DFT results

Cl2 Ni3 O10 Se4 (C2/m), gap: own, wavelength: 193, period: 100, width: 30, height: 150 by Meep, on r2SCAN+U -> WGP extinction ratio at λ = 193 nm 23.4 dB, WGP transmittance T at λ = 193 nm 34 %